Simulation summary

Formula, Symmetry, Functional, Remark, Result
orthorhombic FeSrBaF6, #41, PBE+U, -, unit cell volume (Z = 4) 617.8 Å³
monoclinic SnGeSb2Te5, #8, LDA, -, unit cell volume (Z = 2) 555.0 Å³
pyrite-type ruthenium disulfide, -, rev-vdW-DF2, -, unit cell volume (12 atoms) 178.5 Å³; volume per atom 14.88 Å³
orthorhombic GaRh2YGd, #44, r²SCAN, -, unit cell volume 201.0 Å³; number of atoms in the cell 10; volume per atom 20.10 Å³
GaSc3N4, C2/m, HSE06, -, unit cell volume 173.6 Å³; number of formula units Z 2
AgCu3Ga2, P3m1, r²SCAN, -, unit cell volume (6 atoms) 83.59 Å³
hexagonal Al3Cu2PdZr3, #189, HSE12s+SOC, -, unit cell volume 152.7 Å³; number of atoms in the cell 9
trigonal Ta2Sn2Sc2N3, #164, r²SCAN, -, unit cell volume 138.6 Å³; number of atoms in the cell 9
ThMn6Pt21, R-3, r²SCAN, -, "unit cell volume (hexagonal axes, 84 atoms) 1307 Å³; volume per atom 15.56 Å³"
NaCa4(BO3)3, C2, r²SCAN, -, unit cell volume 395.1 Å³; number of atoms in the cell 34
orthorhombic MnCrO4 (manganese chromate), #63, r2SCAN+U, -, unit cell volume (Z = 4) 303.8 Å³
trigonal SnCdCu2O4, #149, MACE-MPA-0 (machine-learned potential), -, unit cell volume 349.3 Å³; number of atoms in the cell 24; volume per atom 14.55 Å³
tetragonal ZrHfN2, #123, PBEsol, -, unit cell volume 46.30 Å³; number of formula units Z 1
monoclinic MoCa2O5, #5, r²SCAN, -, unit cell volume (Z = 2) 240.5 Å³
monoclinic NiRh4, #12, r²SCAN, doubtful, unit cell volume (10 atoms) 132.2 Å³
rhombohedral Ti3HfK4S8, #166, PBEsol, -, unit cell volume (hexagonal axes) 970.5 Å³; number of formula units Z 3
tetragonal Zn4Zr3Hf, #123, r²SCAN, -, unit cell volume 145.3 Å³; number of formula units Z 1
orthorhombic RhCo5W2, #38, r²SCAN, -, unit cell volume (Z = 2) 192.5 Å³; volume per atom 12.03 Å³
monoclinic Ga8P7Sb, #8, PBE, -, unit cell volume (32 atoms) 699.5 Å³; volume per atom 21.86 Å³
tetragonal CsFeCl4 (cesium tetrachloroferrate(III)), #88, r2SCAN+rVV10, -, unit cell volume (24 atoms) 791.0 Å³
orthorhombic Mg2BaO3, #71, r²SCAN, -, unit cell volume (Z = 2) 158.6 Å³; volume per atom 13.22 Å³
MnP-type zirconium monotelluride, -, SevenNet-l3i5 (machine-learned potential), -, unit cell volume 199.0 Å³; number of atoms in the cell 8
trigonal Na2K3CsAs2, #156, r2SCAN+rVV10, -, unit cell volume 269.8 Å³; number of formula units Z 1
monoclinic InFeNiO4, #7, r2SCAN+U, -, unit cell volume 164.8 Å³; number of formula units Z 2
La3Cd, Pm-3m, AM05, -, unit cell volume (Z = 1) 123.4 Å³; volume per atom 30.84 Å³
tetragonal Mn2LiN2, #139, r²SCAN, -, unit cell volume 104.7 Å³; number of atoms in the cell 10; volume per atom 10.47 Å³
trigonal BeZnSeTe, #156, MACE-MPA-0 (machine-learned potential), -, unit cell volume 93.37 Å³; number of formula units Z 1
rhombohedral TiZrN2, #166, SevenNet-l3i5 (machine-learned potential), -, unit cell volume (hexagonal axes) 131.4 Å³; number of formula units Z 3; volume per atom 10.95 Å³
tetragonal NiRu2Y3, #123, PBEsol, -, unit cell volume (Z = 1) 112.7 Å³
Fe3CoPt4, P4/mmm, r²SCAN, -, unit cell volume 110.2 Å³; number of formula units Z 1; volume per atom 13.77 Å³
tetragonal AlGa2NP2, #119, PET-OMAD-S (machine-learned potential), -, unit cell volume (Z = 2) 203.1 Å³
orthorhombic Pd2NiSc9, #71, HSE12s, -, unit cell volume (Z = 2) 509.7 Å³; volume per atom 21.24 Å³